Crystal, Symmetry, Functional, Result
cubic SrBrCl, F4̄3m, DFT-PBEsol, unit cell volume 360.2 Å³; number of formula units Z 4; volume per atom 30.01 Å³
delta′-Al₃Li, -, DFT-r2SCAN, conventional cell volume 64.04 Å³; number of formula units Z 1